Computed values

* La$_{2}$BiTe [I4$_{1}$/amd]: r2SCAN+rVV10 formation enthalpy -1.60 eV atom⁻¹
* Ga2Te3 [Imm2]: r2SCAN+D3(BJ) calculated direct band gap 0.757 eV